Calculated properties

Formula; Space group; Functional; Unit cell volume (12 atoms) [Å³]; Volume per atom [Å³]
orthorhombic TiAl2; Cmmm, #65; MS-B86bl; 191.9; 15.99